Calculated properties

When ZrTiS4 (space group I-4m2) is calculated with PET-OMat-S (machine-learned potential), the unit cell volume is 271.4 Å³ and the number of formula units Z is 2.

When Cd3Mg2S5 (space group R-3m) is calculated with r2SCAN meta-GGA, the unit cell volume (hexagonal axes) is 578.0 Å³ and the number of atoms in the cell is 30.

When ZrBiO4 (space group P-1) is calculated with r2SCAN meta-GGA, the unit-cell volume (Z = 4) is 318.7 Å³.

We ran r2SCAN meta-GGA on aluminum nitride (space group Fm-3m) and found that its cell volume (Z = 4) is 65.62 Å³.

We ran r2SCAN meta-GGA on ReTi3 (space group Fm-3m) and found that its unit cell volume (Z = 4) is 255.5 Å³.

We ran r2SCAN meta-GGA on rock-salt ScS (space group Fm-3m) and found that its unit cell volume (8 atoms) is 141.4 Å³.

When CaLiN (space group Pnma) is calculated with r2SCAN meta-GGA, the volume of the conventional unit cell (12 atoms) is 169.7 Å³.

We ran HSE06 hybrid DFT on Al2Ga2N3Sb (space group Cm) and found that its unit-cell volume is 244.3 Å³ and its number of formula units Z is 2.

We ran r2SCAN+SOC on AuPdZr4 (space group Cmmm) and found that its cell volume is 247.0 Å³ and its number of atoms in the cell is 12.

We ran DFT-LDA on Zr2Mo3N5 (space group R-3m) and found that its conventional cell volume (hexagonal axes) is 311.4 Å³ and its number of atoms in the cell is 30.

When ZnBeTe2 (space group I-42d) is calculated with r2SCAN meta-GGA, the unit-cell volume is 407.4 Å³, the number of formula units Z is 4 and the volume per atom is 25.46 Å³.

We ran DFT (PBEsol) on SnCdPtCa (space group Amm2) and found that its conventional cell volume (Z = 4) is 350.7 Å³ and its volume per atom is 21.92 Å³.

We ran r2SCAN meta-GGA on Y5C3P (space group C2/m) and found that its volume of the unit cell is 720.4 Å³ and its number of formula units Z is 4.

When YTi(PO4)2 (space group C2) is calculated with r2SCAN+U, the cell volume is 288.5 Å³, the number of formula units Z is 2 and the volume per atom is 12.02 Å³.

When FeB-type manganese monoboride is calculated with r2SCAN0, the volume of the conventional unit cell (Z = 4) is 76.96 Å³ and the volume per atom is 9.620 Å³.

We ran r2SCAN meta-GGA on MgHfIrRh (space group F-43m) and found that its cell volume V is 254.8 Å³, its number of atoms in the cell is 16 and its volume per atom is 15.92 Å³.

When Na (space group I4/mmm) is calculated with WC, the unit cell volume is 72.72 Å³ and the number of atoms in the cell is 2.

When ZnIBr2 (space group P1) is calculated with r2SCAN+rVV10, the cell volume V (Z = 2) is 263.4 Å³.

We ran HSE06 hybrid DFT on CsScSe2O8 (space group P-3) and found that its cell volume is 221.5 Å³, its number of atoms in the cell is 12 and its volume per atom is 18.46 Å³.

When Zn2CdTeIBr3 (space group P3m1) is calculated with r2SCAN meta-GGA, the conventional cell volume (Z = 1) is 250.8 Å³.

When cubic zirconia (space group Fm-3m) is calculated with DFT (PBE), the cell volume (12 atoms) is 133.9 Å³.

When AlGaAg2O4 (space group C2/m) is calculated with SevenNet-l3i5 (machine-learned potential), the unit cell volume is 180.5 Å³, the number of formula units Z is 2 and the volume per atom is 11.28 Å³.

We ran HSE06+D3 on CuAu-ordered copper aluminum diselenide and found that its unit cell volume is 83.72 Å³ and its number of atoms in the cell is 4.

When Zn2Ge2P3Bi (space group C2) is calculated with r2SCAN meta-GGA, the cell volume is 357.3 Å³, the number of formula units Z is 2 and the volume per atom is 22.33 Å³.

When Ge3Si3C2 (space group R3m) is calculated with r2SCAN+SOC, the cell volume (hexagonal axes) is 383.2 Å³ and the number of formula units Z is 3.

When UThC3 (space group I213) is calculated with DFT (PBE), the unit cell volume (Z = 8) is 574.8 Å³.

When NiCd6 (space group R-3) is calculated with HSE12s, the unit cell volume (hexagonal axes) is 409.4 Å³ and the number of atoms in the cell is 21.

When Ga2Zr (space group Cmcm) is calculated with DFT (PBEsol), the volume of the unit cell is 214.5 Å³ and the number of formula units Z is 4.

We ran r2SCAN meta-GGA on LuKSe2 (space group P-3m1) and found that its conventional cell volume is 112.9 Å³ and its number of atoms in the cell is 4.

When lanthanum tantalate (space group P-4m2) is calculated with MACE-MPA-0 (machine-learned potential), the cell volume is 75.77 Å³ and the number of formula units Z is 1.

We ran r2SCAN+rVV10 on BiGaSr3Ba3O2 (space group P-4m2) and found that its volume of the unit cell (Z = 1) is 290.3 Å³ and its volume per atom is 29.03 Å³.

When manganese(II) chloride (space group P-3m1) is calculated with r2SCAN+rVV10, the volume of the unit cell (3 atoms) is 67.26 Å³.